{"compound": "Ag2LiRbSe2", "space_group": "C2/m", "method": "WC", "remark": "doubtful: it relaxed to a cell whose proportions differ from the given one's by over 8%", "unit cell volume [Å³]": 352.0, "number of atoms in the cell": 12}
{"compound": "Cu2YbSi2", "space_group": "I4/mmm", "method": "r2SCAN", "unit cell volume [Å³]": 155.0, "number of formula units Z": 2, "volume per atom [Å³]": 15.50}
{"compound": "PbHfSr2O6", "space_group": "C2/m", "method": "MS2", "unit cell volume (20 atoms) [Å³]": 283.9}
{"compound": "Ag3YS3", "space_group": "R-3", "method": "r2SCAN", "unit cell volume (hexagonal axes, 42 atoms) [Å³]": 902.2, "volume per atom [Å³]": 21.48}
{"compound": "InAuSe2", "space_group": "P-4m2", "method": "r²SCAN+rVV10", "unit cell volume (Z = 1) [Å³]": 108.8, "volume per atom [Å³]": 27.20}
{"compound": "SnWO4", "space_group": "I41md", "method": "PBEsol", "unit cell volume (24 atoms) [Å³]": 297.8, "volume per atom [Å³]": 12.41}
{"compound": "ZnAg6Au5", "space_group": "Immm", "method": "PBEsol", "unit cell volume [Å³]": 397.5, "number of atoms in the cell": 24}
{"compound": "ScYN2", "space_group": "P3m1", "method": "MS2", "unit cell volume (4 atoms) [Å³]": 61.27}
{"compound": "Bi4Sn2Cu2Sr", "space_group": "P1", "method": "r2SCAN", "unit cell volume (Z = 8) [Å³]": 2159}
{"compound": "ZnCuO2", "space_group": "Pmma", "method": "PBEsol", "unit cell volume [Å³]": 108.6, "number of atoms in the cell": 8, "volume per atom [Å³]": 13.58}
{"compound": "Co2CuAl4", "space_group": "I4/mmm", "method": "OFR2", "unit cell volume (Z = 2) [Å³]": 184.4}
{"compound": "ordered ZnS0.6Se0.4", "space_group": "R-3m", "method": "HSE06", "unit cell volume (hexagonal axes) [Å³]": 521.4, "number of atoms in the cell": 30, "volume per atom [Å³]": 17.38}